Calculated properties

With r²SCAN, we obtain for BaCuGeNi [R3m] a L* of 76, a colour parameter a* of -6, a CIELAB yellow-blue coordinate b* of 17 and a chroma in the CIE L*a*b* colour space of 18.

With r²SCAN, we obtain for SrMg2Ga2 [I4/mmm] a L* of 83, a colour parameter a* of -1, a CIELAB yellow-blue coordinate b* of 13 and a chroma in the CIE L*a*b* colour space of 13.

With r²SCAN, we obtain for calcium nitride chloride [R-3m] (remark: without LO-TO splitting) an ω_max(Γ) of 439 1/cm.

Calculations on CClF3O3S [P21/c] with r2SCAN+rVV10 yield a me* along [101] of 0.74 m0 and a me* along [10−1] of 14 m0.

With r²SCAN, we obtain for BaInRhSr2 [P4/mmm] a number of interstitial electrons per formula unit of 0.19.

Calculations on the (100) surface of Pb5S4Se [I4/m] (9.4 Å film) with AM05 (remark: doubtful: it includes the strain energy of another functional's geometry) yield an E_surf of 0.32 J/m².

With WC, we obtain for SiGe5 [Imm2] a calculated electronic band gap of 0.28 eV.

Calculations on SrZnNi2F8 [Cmmm] with r2SCAN+U yield a formation enthalpy of -2.78 eV atom⁻¹.